orthorhombic Mg3Cu2O5 in Immm was studied in PBE+D3 (remark: another spin order may be lower), where its net moment equals 2.0 μB/formula unit. orthorhombic Ca2FeO3 in Immm was studied in DFT (PBEsol) (remark: another spin order may be lower), where its total magnetic moment equals 2.58 μB per formula unit. Within revPBE, L10 FePd is found to have a total spin moment of 3.31 μB/formula unit. triclinic ReOF5 in P-1 was studied in r²SCAN+rVV10, where its total spin moment per formula unit equals 0.00 μB. Within optB86b-vdW, monoclinic H4FeNiO4 in P2/m (remark: another spin order may be lower) is found to have a total magnetic moment of 6.0 μB per formula unit. Within PBE+U, monoclinic KCoZr2F11 in C2/m (remark: another spin order may be lower) is found to have a net magnetic moment of 3.0 μB per formula unit. Within DFT (PBEsol), L12 TiCo3 in Pm-3m (remark: doubtful) is found to have a magnetic moment of 2.51 μB per formula unit. hexagonal ZnWO4 in P6422 was studied in DFT (PBE), where its total magnetic moment equals 0.00 μB/formula unit.